First-principles data

At the DFT-r2SCAN level, NaTiFeBiO6 (space group R3) (remark: doubtful: two programs disagree under PBEsol) shows an average bond length from Fe to its 6 closest atoms of 1.937 Å.